DFT results

According to SevenNet-l3i5 (machine-learned potential), Ba2SrNb3O9 in Cmmm has a shear modulus (Hill average) of 74.14 GPa, a Young's modulus (Hill average) of 193.9 GPa, a Poisson's ratio (Hill average) of 0.308, a longitudinal speed of sound in a polycrystal of 6.589 km/s, a transverse speed of sound in a polycrystal of 3.472 km/s and an elastic Debye temperature of 478.1 K.

At the PET-OMat-S (machine-learned potential) level, ZrV4Mo3 in P4/mmm shows a shear modulus (Hill average) of 26.89 GPa, a Young's modulus (Hill average) of 76.73 GPa, an elastic constant C11 of 215.6 GPa, an elastic constant C12 of 193.3 GPa, an elastic constant C13 of 128.3 GPa and an elastic constant C33 of 239.6 GPa.

At the MACE-MPA-0 (machine-learned potential) level, Ca2PbWO6 in C2/m shows a shear modulus (Hill average) of 36.61 GPa, a Young's modulus (Hill average) of 98.18 GPa, a highest zone-centre vibration of the computed cell of 753.0 cm⁻¹, a Poisson's ratio (Hill average) of 0.341, a longitudinal speed of sound in a polycrystal of 4.914 km/s and a transverse speed of sound in a polycrystal of 2.413 km/s.

At the PET-MAD-S 1.6 (machine-learned potential) level, Hf4GaGeB2 in P-6m2 shows a shear modulus (Hill average) of 74.23 GPa, a Young's modulus (Hill average) of 184.1 GPa, an elastic constant C11 of 195.1 GPa, an elastic constant C12 of 68.66 GPa, an elastic constant C13 of 81.32 GPa and an elastic constant C33 of 210.3 GPa.

According to MACE-MPA-0 (machine-learned potential), Ti2SiO in R3m (remark: doubtful: it relaxed to a cell whose proportions differ from the given one's by over 8%) has a shear modulus (Hill average) of 53.86 GPa, a Young's modulus (Hill average) of 147.0 GPa, an elastic constant C11 of 259.3 GPa, an elastic constant C12 of 146.0 GPa, an elastic constant C13 of 140.8 GPa and an elastic constant C33 of 256.6 GPa.

At the GGA-PBEsol level, BaLuO2Cl in P4mm shows a shear modulus (Hill average) of 22.07 GPa, a Young's modulus (Hill average) of 58.04 GPa, an elastic constant C11 of 106.6 GPa, an elastic constant C12 of 55.52 GPa and an elastic constant C13 of 38.28 GPa.

According to PET-OMat-S (machine-learned potential), Mg3Cd3Se5Te in P3m1 has a shear modulus (Hill average) of 9.90 GPa, a Young's modulus (Hill average) of 27.55 GPa, an elastic constant C11 of 62.84 GPa, an elastic constant C12 of 36.31 GPa, an elastic constant C13 of 29.42 GPa and an elastic constant C33 of 66.44 GPa.

At the MACE-MPA-0 (machine-learned potential) level, MgGeSbAsO8 in Cm shows a shear modulus (Hill average) of 43.30 GPa, a Young's modulus (Hill average) of 107.8 GPa, a highest zone-centre vibration of the computed cell of 872.6 cm⁻¹, an energy of mixing from MgGeSb2O8 and MgGeAs2O8 in the C2/m structure of 15.67 meV/atom, a Poisson's ratio (Hill average) of 0.244 and a longitudinal speed of sound in a polycrystal of 5.229 km/s.

At the SevenNet-0 (machine-learned potential) level, BaRuO4 in I41/a (remark: not the ground state) shows a shear modulus (Hill average) of 17.95 GPa, a Young's modulus (Hill average) of 48.50 GPa, an elastic constant C11 of 76.33 GPa, an elastic constant C12 of 49.96 GPa, an elastic constant C13 of 41.66 GPa and an elastic constant C33 of 71.25 GPa.

According to GGA-PBEsol, Rb2Co2NiS4 in Fmmm has a shear modulus (Hill average) of 10.30 GPa, a Young's modulus (Hill average) of 27.37 GPa, a largest spin moment on one atom of 0.898 μB, a Poisson's ratio (Hill average) of 0.329, a longitudinal speed of sound in a polycrystal of 3.136 km/s and a transverse speed of sound in a polycrystal of 1.584 km/s.

According to MACE-MPA-0 (machine-learned potential), AgAl5 in P1 has a shear modulus (Hill average) of 12.20 GPa, a Young's modulus (Hill average) of 34.73 GPa, a Poisson's ratio (Hill average) of 0.423, a longitudinal speed of sound in a polycrystal of 4.780 km/s, a transverse speed of sound in a polycrystal of 1.743 km/s and an elastic Debye temperature of 230.4 K.

At the GGA-PBEsol level, SrCoGe2O6 in C2/c shows a shear modulus (Hill average) of 42.93 GPa, a Young's modulus (Hill average) of 113.7 GPa, a largest spin moment on one atom of 2.551 μB, a Poisson's ratio (Hill average) of 0.324, a longitudinal speed of sound in a polycrystal of 5.628 km/s and a transverse speed of sound in a polycrystal of 2.872 km/s.

According to rVV10, C8H7ClO2Ru in P-1 has a shear modulus (Hill average) of 5.10 GPa, a Young's modulus (Hill average) of 13.18 GPa and a Poisson's ratio (Hill average) of 0.292.

According to SevenNet-0 (machine-learned potential), In4NPAs2 in P3m1 has a shear modulus (Hill average) of 13.74 GPa, a Young's modulus (Hill average) of 37.85 GPa, an elastic constant C11 of 78.49 GPa, an elastic constant C12 of 47.22 GPa, an elastic constant C13 of 31.83 GPa and an elastic constant C33 of 85.07 GPa.

At the MACE-MPA-0 (machine-learned potential) level, Re3MoS4Te4 in R3m shows a shear modulus (Hill average) of 42.49 GPa, a Young's modulus (Hill average) of 110.2 GPa, an elastic constant C11 of 144.8 GPa, an elastic constant C12 of 62.02 GPa, an elastic constant C13 of 62.66 GPa and an elastic constant C33 of 150.1 GPa.

According to PET-MAD-S 1.6 (machine-learned potential), TaTiC in Pmmn has a shear modulus (Hill average) of 96.67 GPa, a Young's modulus (Hill average) of 248.8 GPa, a Poisson's ratio (Hill average) of 0.287, a longitudinal speed of sound in a polycrystal of 5.692 km/s, a transverse speed of sound in a polycrystal of 3.113 km/s and an elastic Debye temperature of 435.5 K.

According to PET-OMat-S (machine-learned potential), HfZr4Zn in P4/mmm has a shear modulus (Hill average) of 39.44 GPa, a Young's modulus (Hill average) of 103.3 GPa, an elastic constant C11 of 138.8 GPa, an elastic constant C12 of 55.75 GPa, an elastic constant C13 of 75.79 GPa and an elastic constant C33 of 122.0 GPa.

At the GGA-PBEsol level, InGa3SbAs3 in Pm shows a shear modulus (Hill average) of 34.18 GPa, a Young's modulus (Hill average) of 86.10 GPa, a highest zone-centre vibration of the computed cell of 255.0 cm⁻¹, an energy of mixing from InGa3As4 and InGa3Sb4 in the Pmm2 structure of 18.35 meV/atom, a Poisson's ratio (Hill average) of 0.260 and a Vickers hardness (empirical estimate) of 5.161 GPa.

According to MACE-MPA-0 (machine-learned potential), InGaAl2Sb4 in P222 (remark: doubtful: the cell is unstable against strain in DFT) has a shear modulus (Hill average) of 12.07 GPa, a Young's modulus (Hill average) of 33.41 GPa, a Poisson's ratio (Hill average) of 0.384, a longitudinal speed of sound in a polycrystal of 3.267 km/s, a transverse speed of sound in a polycrystal of 1.416 km/s and an elastic Debye temperature of 162.8 K.

According to GGA-PBEsol, Ba2PdS in R-3m (on the lattice of Ba2PdSe) has a shear modulus (Hill average) of 18.02 GPa, a Young's modulus (Hill average) of 45.20 GPa, an elastic constant C11 of 52.80 GPa, an elastic constant C12 of 16.78 GPa and an elastic constant C13 of 20.96 GPa.

At the MACE-MPA-0 (machine-learned potential) level, Mn3Au4In in I4/mmm (remark: not the ground state) shows a shear modulus (Hill average) of 22.52 GPa, a Young's modulus (Hill average) of 62.95 GPa, an elastic constant C11 of 150.9 GPa, an elastic constant C12 of 56.49 GPa, an elastic constant C13 of 98.97 GPa and an elastic constant C33 of 112.4 GPa.

According to GGA-PBEsol, Li2ZnGeS4 in I-42m has a shear modulus (Hill average) of 20.52 GPa, a Young's modulus (Hill average) of 53.95 GPa, an elastic constant C11 of 70.41 GPa, an elastic constant C12 of 49.68 GPa and an elastic constant C13 of 34.03 GPa.

At the r²SCAN level, CmO2 in Fm-3m shows a shear modulus (Hill average) of 57.05 GPa, a Young's modulus (Hill average) of 154.4 GPa, an elastic constant C11 of 314.0 GPa, an elastic constant C12 of 105.9 GPa, an elastic constant C44 of 37.26 GPa and a largest spin moment on one atom of 5.960 μB.

According to PET-MAD-S 1.6 (machine-learned potential), Pd6Cu in R-3 has a shear modulus (Hill average) of 43.46 GPa, a Young's modulus (Hill average) of 120.1 GPa, an elastic constant C11 of 245.4 GPa, an elastic constant C12 of 140.2 GPa, an elastic constant C13 of 124.0 GPa and an elastic constant C33 of 259.1 GPa.

At the SevenNet-0 (machine-learned potential) level, BaCaY4O8 in F-43m shows a shear modulus (Hill average) of 33.68 GPa, a Young's modulus (Hill average) of 91.16 GPa, a highest zone-centre vibration of the computed cell of 565.3 cm⁻¹, an energy of mixing from BaY2O4 and CaY2O4 in the Fd-3m structure of 10.39 meV/atom, a Poisson's ratio (Hill average) of 0.353 and a longitudinal speed of sound in a polycrystal of 5.714 km/s.

According to GGA-PBEsol, Ba2MgSe2F2 in P-4m2 has a shear modulus (Hill average) of 25.37 GPa, a Young's modulus (Hill average) of 64.97 GPa, an elastic constant C11 of 93.37 GPa, an elastic constant C12 of 23.30 GPa and an elastic constant C13 of 37.11 GPa.

At the MACE-MPA-0 (machine-learned potential) level, Cu5Zn2Al in I4/mmm shows a shear modulus (Hill average) of 39.69 GPa, a Young's modulus (Hill average) of 107.0 GPa, an elastic constant C11 of 141.5 GPa, an elastic constant C12 of 100.2 GPa, an elastic constant C13 of 110.9 GPa and an elastic constant C33 of 131.1 GPa.

At the MACE-MPA-0 (machine-learned potential) level, Ti5Au7 in C2/m shows a shear modulus (Hill average) of 41.34 GPa, a Young's modulus (Hill average) of 113.1 GPa, a Poisson's ratio (Hill average) of 0.367, a longitudinal speed of sound in a polycrystal of 3.883 km/s, a transverse speed of sound in a polycrystal of 1.778 km/s and an elastic Debye temperature of 231.4 K.

At the GGA-PBEsol level, RbKCl2F2 in Cmcm shows a shear modulus (Hill average) of 8.66 GPa, a Young's modulus (Hill average) of 23.02 GPa, a highest zone-centre vibration of the computed cell of 430.5 cm⁻¹, an energy of mixing from RbClF and KClF in the I4/mmm structure of 4.960 meV/atom, a Poisson's ratio (Hill average) of 0.329 and a longitudinal speed of sound in a polycrystal of 3.481 km/s.

At the EAM (force field) level, Co2PdFe2 in C2/m shows a shear modulus (Hill average) of 63.49 GPa, a Young's modulus (Hill average) of 171.5 GPa, a Poisson's ratio (Hill average) of 0.350, a longitudinal speed of sound in a polycrystal of 5.430 km/s, a transverse speed of sound in a polycrystal of 2.606 km/s and an elastic Debye temperature of 381.7 K.

According to PET-OMat-S (machine-learned potential), Ca2Pb4Se3S3 in Pmmm has a shear modulus (Hill average) of 26.36 GPa, a Young's modulus (Hill average) of 66.97 GPa, a highest zone-centre vibration of the computed cell of 227.3 cm⁻¹, a Poisson's ratio (Hill average) of 0.270, a longitudinal speed of sound in a polycrystal of 3.665 km/s and a transverse speed of sound in a polycrystal of 2.056 km/s.

At the r²SCAN level, La2Br4ICl in Amm2 shows a shear modulus (Hill average) of 9.41 GPa, a Young's modulus (Hill average) of 23.46 GPa, a highest zone-centre vibration of the computed cell of 213.8 cm⁻¹, an energy of mixing from LaBr2I and LaBr2Cl in the Cmcm structure of 7.000 meV/atom, a Poisson's ratio (Hill average) of 0.247 and a longitudinal speed of sound in a polycrystal of 2.444 km/s.